DFT results

compound & symmetry & method & result \\
\hline
BaCa2BiAs & P4mm, tetragonal & r2SCAN shifted to the HSE06 gap+SOC & static index of refraction (electronic only) 2.73; high-frequency relative permittivity 7.46; index of refraction at 589 nm 3.69; long-wavelength Δn 0.075; refractive-index anisotropy at 589 nm 0.426; direct-transition absorption onset at α = 1 × 10⁴ cm⁻¹ 1.59 eV \\
LiTlPuCl5 & C2/c, monoclinic & r2SCAN+rVV10 shifted to the HSE06 gap & static index of refraction (electronic only) 1.72; high-frequency relative permittivity 2.96; index of refraction at 589 nm 1.75; long-wavelength Δn 0.042; refractive-index anisotropy at 589 nm 0.041; Abbe number 41 \\
PuBrCl2 & Cc, monoclinic & r2SCAN+rVV10 shifted to the HSE06 gap & static index of refraction (electronic only) 1.80; high-frequency relative permittivity 3.23; index of refraction at 589 nm 1.84; long-wavelength Δn 0.084; refractive-index anisotropy at 589 nm 0.100; Abbe number 25 \\
C6H8Cl2N2O2Zn & Pc & r2SCAN+rVV10 shifted to the HSE06 gap & static index of refraction (electronic only) 1.66; high-frequency relative permittivity 2.74; index of refraction at 589 nm 1.68; long-wavelength Δn 0.157; refractive-index anisotropy at 589 nm 0.168; Abbe number 42 \\
Fr2PdH6 & Fm-3m & r2SCAN shifted to the HSE06 gap & static index of refraction (electronic only) 1.77; high-frequency relative permittivity 3.14; index of refraction at 589 nm 1.82; Abbe number 21; direct-transition absorption onset at α = 1 × 10⁴ cm⁻¹ 4.40 eV; theoretical absorption onset energy minus bandgap 0.01 eV \\
Ge7Si9 & P1 & r2SCAN shifted to the HSE06 gap & static index of refraction (electronic only) 3.50; high-frequency relative permittivity 12.2; index of refraction at 589 nm 4.10; long-wavelength Δn 0.005; refractive-index anisotropy at 589 nm 0.029; direct-transition absorption onset at α = 1 × 10⁴ cm⁻¹ 2.34 eV \\
C24H42As2Cl2Pd & P-1, triclinic & r2SCAN+rVV10 shifted to the HSE06 gap & static index of refraction (electronic only) 1.78; high-frequency relative permittivity 3.17; index of refraction at 589 nm 1.83; long-wavelength Δn 0.141; refractive-index anisotropy at 589 nm 0.184; Abbe number 19 \\
TlIn2NpCl6 & C2/m, monoclinic & r2SCAN+rVV10 shifted to the HSE06 gap & static index of refraction (electronic only) 1.90; high-frequency relative permittivity 3.63; index of refraction at 589 nm 1.96; long-wavelength Δn 0.038; refractive-index anisotropy at 589 nm 0.052; Abbe number 20 \\
Ba2PbIrO6 & C2/m & r2SCAN shifted to the HSE06 gap & static index of refraction (electronic only) 2.92; high-frequency relative permittivity 8.54; index of refraction at 589 nm 2.14; long-wavelength Δn 0.146; refractive-index anisotropy at 589 nm 0.669; direct-transition absorption onset at α = 1 × 10⁴ cm⁻¹ 1.00 eV \\
CaPd3F9 & Cc, monoclinic & r2SCAN shifted to the HSE06 gap & static index of refraction (electronic only) 2.02; high-frequency relative permittivity 4.08; index of refraction at 589 nm 2.55; long-wavelength Δn 0.274; refractive-index anisotropy at 589 nm 0.736; direct-transition absorption onset at α = 1 × 10⁴ cm⁻¹ 2.22 eV \\
LiPbNpO5 & C2/c, monoclinic & r2SCAN shifted to the HSE06 gap+SOC & static index of refraction (electronic only) 2.15; high-frequency relative permittivity 4.62; index of refraction at 589 nm 2.25; long-wavelength Δn 0.184; refractive-index anisotropy at 589 nm 0.193; direct-transition absorption onset at α = 1 × 10⁴ cm⁻¹ 2.70 eV \\
rhombohedral GdCr3(BO3)4 & - & r2SCAN+U shifted to the HSE06 gap & static index of refraction (electronic only) 1.90; high-frequency relative permittivity 3.59; index of refraction at 589 nm 1.93; long-wavelength Δn 0.075; refractive-index anisotropy at 589 nm 0.080; Abbe number 41 \\
BiTa3O9 & P2_1/m, monoclinic & r2SCAN shifted to the HSE06 gap & static index of refraction (electronic only) 2.26; high-frequency relative permittivity 5.10; index of refraction at 589 nm 2.33; long-wavelength Δn 0.109; refractive-index anisotropy at 589 nm 0.118; Abbe number 24 \\
C9H11NOS & P-1, triclinic & r2SCAN+rVV10 shifted to the HSE06 gap & static index of refraction (electronic only) 1.80; high-frequency relative permittivity 3.25; index of refraction at 589 nm 1.85; long-wavelength Δn 0.385; refractive-index anisotropy at 589 nm 0.450; Abbe number 21 \\
C9H7NO4Zn & C2/c & r2SCAN+rVV10 shifted to the HSE06 gap & static index of refraction (electronic only) 1.80; high-frequency relative permittivity 3.24; index of refraction at 589 nm 1.84; long-wavelength Δn 0.274; refractive-index anisotropy at 589 nm 0.310; Abbe number 26 \\
CsRb2Cl3 & P-3m1, trigonal & r2SCAN+rVV10 shifted to the HSE06 gap & static index of refraction (electronic only) 1.56; high-frequency relative permittivity 2.43; index of refraction at 589 nm 1.57; long-wavelength Δn 0.001; refractive-index anisotropy at 589 nm 0.001; Abbe number 50 \\